Computed values

[r²SCAN+rVV10 with HSE06 band edges] monoclinic Li2HPO3·H2O (space group P2_1/c), Li vacancy defect, Wyckoff position 4e at (0.31, 0.16, 0.44), chemical potentials fixed by the host's decomposition products (remark: further charges may be stable): formation energy with Fermi level at valence band top (charge 0) = 2.31 eV, formation energy with Fermi level at valence band top (charge -1) = 4.62 eV
[r²SCAN+rVV10 with HSE06 band edges] Ba3Sr3Sb2N2 (space group P63/mmc), C on N's site, in the growth that favours it most: formation energy with Fermi level at valence band top (charge 0) = 1.97 eV, formation energy with Fermi level at valence band top (charge -1) = 2.80 eV
[r²SCAN with HSE06 band edges] tetragonal CaCrO4 (space group I4_1/amd), O vacancy defect, at the allowed chemical potentials that minimize its formation energy (remark: further charges may be stable): formation energy with Fermi level at valence band top (charge 0) = 2.51 eV
[r²SCAN with HSE06 band edges] monoclinic ZnRhF5 (space group C2/c), Al replacing Zn, at the allowed chemical potentials that minimize its formation energy (remark: further charges may be stable): formation energy with Fermi level at valence band top (charge +1) = -0.71 eV, formation energy with Fermi level at valence band top (charge 0) = 1.27 eV